GaSiTe4 (space group I-4); r2SCAN+rVV10; Re ε_r at 633 nm wavelength 8.4; optical dielectric constant (imaginary part, 633 nm) 1.6
InAl3TeSe3 (space group Cm); HSE06+D3(BJ); calculated electronic band gap 1.52 eV
Sc2MgSi2 (space group P4/mbm); DFT (r2SCAN); incompressibility 91 GPa
Eu2TeI2 (space group P-3m1); r2SCAN+rVV10 shifted to the HSE06 gap; long-wavelength refractive index 2.21; high-frequency dielectric constant ε_∞ 4.86; refractive index at 589 nm 2.73; static electronic birefringence 0.110; birefringence at a wavelength of 589 nm 0.429; photon energy at which the direct absorption coefficient reaches 1 μm⁻¹ 2.15 eV
CaAg6Sn6 (space group Immm); DFT (r2SCAN); unscreened Drude plasma frequency ħω_p 4.85 eV; lowest of the three principal unscreened plasma energies 4.11 eV; energy of the lowest plasmon mode 11.52 eV; −ε_1/ε_2 at 633 nm 0.57; solar absorptance α_s (opaque) 28 %; fraction of daylight transmitted by a 10-nm-thick film 17 %
Pb2Bi2O4Se (space group I4/mmm); r2SCAN+rVV10; incompressibility 49 GPa
Fe2MnGe (space group Fm-3m); revTPSS; ΔE_f -0.21 eV/atom
MgCd3HgSe5 (space group R3m); hybrid DFT (HSE06); calculated minimum direct band gap 1.102 eV